DFT results

r²SCAN predicts that Ca$_2$RhGa$_6$ (C2/m) has a principal EFG component V$_{zz}$ at the Ca site of 0.81 ×10²¹ V/m², a calcium electric field gradient (EFG) asymmetry parameter of 0.40, a Ca quadrupolar coupling magnitude of 0.794 MHz, a highest zero-field quadrupole resonance frequency of the Ca nuclei of 0.167 MHz, a principal EFG component V$_{zz}$ at the Rh site of 2.69 ×10²¹ V/m² and a rhodium electric field gradient (EFG) asymmetry parameter of 0.05. r2SCAN+U gives KMoO(P2O7) (P21/c) a principal EFG component V$_{zz}$ at the K site of 2.07 ×10²¹ V/m², a potassium electric field gradient (EFG) asymmetry parameter of 0.43, a K quadrupolar coupling magnitude of 3.02 MHz, a highest zero-field quadrupole resonance frequency of the K nuclei of 1.56 MHz, a principal EFG component V$_{zz}$ at the Mo site of 3.23 ×10²¹ V/m² and a molybdenum electric field gradient (EFG) asymmetry parameter of 0.72. r2SCAN+rVV10 gives the thallium strontium uranium selenide Tl3Sr2USe6 (C2/m) a principal EFG component V$_{zz}$ at the Sr site of 2.17 ×10²¹ V/m², a strontium electric field gradient (EFG) asymmetry parameter of 0.44, a Sr quadrupolar coupling magnitude of 16.0 MHz and a highest zero-field quadrupole resonance frequency of the Sr nuclei of 2.62 MHz. r²SCAN predicts that V$_2$Mo (Fmmm) has a principal EFG component V$_{zz}$ at the V site of -0.16 ×10²¹ V/m², a vanadium electric field gradient (EFG) asymmetry parameter of 0.99, a V quadrupolar coupling magnitude of 0.195 MHz, a highest zero-field quadrupole resonance frequency of the V nuclei of 0.037 MHz, a principal EFG component V$_{zz}$ at the Mo site of -2.57 ×10²¹ V/m² and a molybdenum electric field gradient (EFG) asymmetry parameter of 0.17. r²SCAN predicts that Rb$_2$NpTa$_3$O$_{12}$ (R-3m) has a principal EFG component V$_{zz}$ at the Ta site of 29.3 ×10²¹ V/m², a tantalum electric field gradient (EFG) asymmetry parameter of 0.02, a Ta quadrupolar coupling magnitude of 2245 MHz and a highest zero-field quadrupole resonance frequency of the Ta nuclei of 481 MHz. r²SCAN gives V$_2$RhIr$_3$ (Cmmm) a principal EFG component V$_{zz}$ at the V site of -0.69 ×10²¹ V/m², a vanadium electric field gradient (EFG) asymmetry parameter of 0.23, a V quadrupolar coupling magnitude of 0.867 MHz, a highest zero-field quadrupole resonance frequency of the V nuclei of 0.185 MHz and a principal EFG component V$_{zz}$ at the Rh site of -0.83 ×10²¹ V/m². r²SCAN gives BaSr$_3$Ga (Pm-3m) a principal EFG component V$_{zz}$ at the Ba site of 0.00 ×10²¹ V/m², a principal EFG component V$_{zz}$ at the Sr site of -10.7 ×10²¹ V/m², a strontium electric field gradient (EFG) asymmetry parameter of 0.00, a Sr quadrupolar coupling magnitude of 78.8 MHz, a highest zero-field quadrupole resonance frequency of the Sr nuclei of 13.1 MHz and a principal EFG component V$_{zz}$ at the Ga site of 0.00 ×10²¹ V/m². r²SCAN predicts that Y$_2$IrCu$_2$ (C2/c) has a principal EFG component V$_{zz}$ at the Y site of -4.56 ×10²¹ V/m², an yttrium electric field gradient (EFG) asymmetry parameter of 0.95, a principal EFG component V$_{zz}$ at the Cu site of 5.42 ×10²¹ V/m², a copper electric field gradient (EFG) asymmetry parameter of 0.89, a Cu quadrupolar coupling magnitude of 28.8 MHz and a highest zero-field quadrupole resonance frequency of the Cu nuclei of 16.2 MHz. r²SCAN predicts that Rh3SiB (P21/m) has a principal EFG component V$_{zz}$ at the Si site of 2.30 ×10²¹ V/m², a silicon electric field gradient (EFG) asymmetry parameter of 0.54, a principal EFG component V$_{zz}$ at the B site of -1.18 ×10²¹ V/m², a boron electric field gradient (EFG) asymmetry parameter of 0.80, a B quadrupolar coupling magnitude of 1.16 MHz and a highest zero-field quadrupole resonance frequency of the B nuclei of 0.638 MHz. r2SCAN+rVV10 gives Ca2In3PaTe6 (C2/m) a principal EFG component V$_{zz}$ at the Ca site of -0.24 ×10²¹ V/m², a calcium electric field gradient (EFG) asymmetry parameter of 0.33, a Ca quadrupolar coupling magnitude of 0.241 MHz and a highest zero-field quadrupole resonance frequency of the Ca nuclei of 0.051 MHz. r2SCAN+rVV10 gives Sr$_2$CaSnH$_2$ (Cmcm) a principal EFG component V$_{zz}$ at the Sr site of 5.66 ×10²¹ V/m², a strontium electric field gradient (EFG) asymmetry parameter of 0.37, a Sr quadrupolar coupling magnitude of 41.8 MHz, a highest zero-field quadrupole resonance frequency of the Sr nuclei of 6.88 MHz, a principal EFG component V$_{zz}$ at the Ca site of 1.80 ×10²¹ V/m² and a calcium electric field gradient (EFG) asymmetry parameter of 0.83. r²SCAN predicts that TiRhAuZn (P4mm) has a principal EFG component V$_{zz}$ at the Ti site of 0.68 ×10²¹ V/m², a titanium electric field gradient (EFG) asymmetry parameter of 0.00, a Ti quadrupolar coupling magnitude of 4.09 MHz, a highest zero-field quadrupole resonance frequency of the Ti nuclei of 0.876 MHz and a rhodium electric field gradient (EFG) asymmetry parameter of 0.00. r²SCAN predicts that strontium nitride chloride (R-3m) has a principal EFG component V$_{zz}$ at the Sr site of 2.99 ×10²¹ V/m², a strontium electric field gradient (EFG) asymmetry parameter of 0.00, a Sr quadrupolar coupling magnitude of 22.1 MHz, a highest zero-field quadrupole resonance frequency of the Sr nuclei of 3.68 MHz, a principal EFG component V$_{zz}$ at the N site of 1.12 ×10²¹ V/m² and a nitrogen electric field gradient (EFG) asymmetry parameter of 0.00. r²SCAN gives LiSr4Si4N8F (P4nc) a principal EFG component V$_{zz}$ at the Li site of 0.156 ×10²¹ V/m², a lithium electric field gradient (EFG) asymmetry parameter of 0.00, a Li quadrupolar coupling magnitude of 0.151 MHz, a highest zero-field quadrupole resonance frequency of the Li nuclei of 0.076 MHz, a principal EFG component V$_{zz}$ at the Sr site of 8.75 ×10²¹ V/m² and a strontium electric field gradient (EFG) asymmetry parameter of 0.50. r²SCAN gives Mg$_4$Ag$_2$Zn$_2$Ga (P-1) a principal EFG component V$_{zz}$ at the Ga site of 4.17 ×10²¹ V/m², a gallium electric field gradient (EFG) asymmetry parameter of 0.90, a Ga quadrupolar coupling magnitude of 17.2 MHz and a highest zero-field quadrupole resonance frequency of the Ga nuclei of 9.71 MHz. r2SCAN+U gives Ca$_2$CuF$_6$ (P4$_2$/mnm) a principal EFG component V$_{zz}$ at the Ca site of 2.86 ×10²¹ V/m², a calcium electric field gradient (EFG) asymmetry parameter of 0.80, a Ca quadrupolar coupling magnitude of 2.82 MHz, a highest zero-field quadrupole resonance frequency of the Ca nuclei of 0.564 MHz, a principal EFG component V$_{zz}$ at the Cu site of 30.6 ×10²¹ V/m² and a copper electric field gradient (EFG) asymmetry parameter of 0.23. r²SCAN predicts that Hf2FeAg (P4/mmm) has a principal EFG component V$_{zz}$ at the Hf site of 3.15 ×10²¹ V/m², a hafnium electric field gradient (EFG) asymmetry parameter of 0.00, a Hf quadrupolar coupling magnitude of 256 MHz, a highest zero-field quadrupole resonance frequency of the Hf nuclei of 55.0 MHz, a principal EFG component V$_{zz}$ at the Fe site of 1.28 ×10²¹ V/m² and an iron electric field gradient (EFG) asymmetry parameter of 0.00. r²SCAN gives PdCu$_5$Au$_4$ (P4/mmm) a principal EFG component V$_{zz}$ at the Pd site of 3.37 ×10²¹ V/m², a palladium electric field gradient (EFG) asymmetry parameter of 0.00, a Pd quadrupolar coupling magnitude of 53.8 MHz and a highest zero-field quadrupole resonance frequency of the Pd nuclei of 16.1 MHz. r²SCAN predicts that IrPdZn6 (Pmm2) has a principal EFG component V$_{zz}$ at the Pd site of 2.50 ×10²¹ V/m², a palladium electric field gradient (EFG) asymmetry parameter of 0.87, a Pd quadrupolar coupling magnitude of 39.9 MHz and a highest zero-field quadrupole resonance frequency of the Pd nuclei of 10.8 MHz. r²SCAN predicts that TiCoSi (Pnma) has a principal EFG component V$_{zz}$ at the Ti site of -2.10 ×10²¹ V/m², a titanium electric field gradient (EFG) asymmetry parameter of 0.43, a Ti quadrupolar coupling magnitude of 12.5 MHz, a highest zero-field quadrupole resonance frequency of the Ti nuclei of 2.64 MHz, a principal EFG component V$_{zz}$ at the Co site of 2.62 ×10²¹ V/m² and a cobalt electric field gradient (EFG) asymmetry parameter of 0.81. r2SCAN+U gives Ag2CuNiF6 (P21/c) a principal EFG component V$_{zz}$ at the Ag site of 2.85 ×10²¹ V/m², a silver electric field gradient (EFG) asymmetry parameter of 0.87, a principal EFG component V$_{zz}$ at the Cu site of -24.8 ×10²¹ V/m², a copper electric field gradient (EFG) asymmetry parameter of 0.01, a Cu quadrupolar coupling magnitude of 132 MHz and a highest zero-field quadrupole resonance frequency of the Cu nuclei of 66.1 MHz. r2SCAN+U gives Ni$_2$Co(PO$_4$)$_2$ (P2$_1$) a principal EFG component V$_{zz}$ at the Co site of -9.35 ×10²¹ V/m², a cobalt electric field gradient (EFG) asymmetry parameter of 0.29, a Co quadrupolar coupling magnitude of 95.0 MHz and a highest zero-field quadrupole resonance frequency of the Co nuclei of 20.2 MHz. r2SCAN+U gives Tl$_2$PuO$_2$F$_4$ (C2/m) a principal EFG component V$_{zz}$ at the Tl site of -4.87 ×10²¹ V/m², a thallium electric field gradient (EFG) asymmetry parameter of 0.43, a principal EFG component V$_{zz}$ at the O site of 3.95 ×10²¹ V/m², an oxygen electric field gradient (EFG) asymmetry parameter of 0.00, an O quadrupolar coupling magnitude of 2.45 MHz and a highest zero-field quadrupole resonance frequency of the O nuclei of 0.734 MHz. r²SCAN predicts that La2CSe (R-3m) has a principal EFG component V$_{zz}$ at the La site of 0.51 ×10²¹ V/m², a lanthanum electric field gradient (EFG) asymmetry parameter of 0.00, a La quadrupolar coupling magnitude of 2.55 MHz, a highest zero-field quadrupole resonance frequency of the La nuclei of 0.547 MHz, a principal EFG component V$_{zz}$ at the C site of 0.40 ×10²¹ V/m² and a carbon electric field gradient (EFG) asymmetry parameter of 0.00. r2SCAN+rVV10 predicts that C3H4AgN3 (Pna2_1) has a principal EFG component V$_{zz}$ at the Ag site of 23.9 ×10²¹ V/m² and a silver electric field gradient (EFG) asymmetry parameter of 0.10. r²SCAN gives NiCu$_3$ (Cmmm) a principal EFG component V$_{zz}$ at the Ni site of 0.76 ×10²¹ V/m², a nickel electric field gradient (EFG) asymmetry parameter of 0.34, a Ni quadrupolar coupling magnitude of 2.96 MHz and a highest zero-field quadrupole resonance frequency of the Ni nuclei of 1.51 MHz. r²SCAN gives HfTiMn$_2$Ir$_2$Al$_2$ (P-4m2) a principal EFG component V$_{zz}$ at the Hf site of 3.01 ×10²¹ V/m², a Hf quadrupolar coupling magnitude of 245 MHz, a highest zero-field quadrupole resonance frequency of the Hf nuclei of 50.0 MHz, a principal EFG component V$_{zz}$ at the Ti site of 1.01 ×10²¹ V/m² and a titanium electric field gradient (EFG) asymmetry parameter of 0.17. r²SCAN gives Ba$_3$AgAu$_3$ (Imm2) a principal EFG component V$_{zz}$ at the Ag site of 9.53 ×10²¹ V/m² and a silver electric field gradient (EFG) asymmetry parameter of 0.35. r2SCAN+rVV10 gives Hg$_3$GeTe$_2$F$_6$ (P-3m1) a principal EFG component V$_{zz}$ at the F site of 13.1 ×10²¹ V/m² and a fluorine electric field gradient (EFG) asymmetry parameter of 0.11. r²SCAN gives Gd$_2$Rh$_5$B$_4$ (Fmmm) a principal EFG component V$_{zz}$ at the Gd site of 16.8 ×10²¹ V/m², a gadolinium electric field gradient (EFG) asymmetry parameter of 0.79, a Gd quadrupolar coupling magnitude of 517 MHz, a highest zero-field quadrupole resonance frequency of the Gd nuclei of 284 MHz, a principal EFG component V$_{zz}$ at the B site of 0.70 ×10²¹ V/m² and a boron electric field gradient (EFG) asymmetry parameter of 0.75. r²SCAN predicts that CuAu$_2$F$_6$ (C2/c) has a principal EFG component V$_{zz}$ at the Cu site of 23.4 ×10²¹ V/m², a copper electric field gradient (EFG) asymmetry parameter of 0.16, a Cu quadrupolar coupling magnitude of 124 MHz and a highest zero-field quadrupole resonance frequency of the Cu nuclei of 62.5 MHz. r²SCAN gives Ti$_4$Nb$_2$Ge$_3$C$_3$ (C2/c) a principal EFG component V$_{zz}$ at the Nb site of 2.16 ×10²¹ V/m², a niobium electric field gradient (EFG) asymmetry parameter of 0.42, a Nb quadrupolar coupling magnitude of 16.7 MHz and a highest zero-field quadrupole resonance frequency of the Nb nuclei of 2.74 MHz.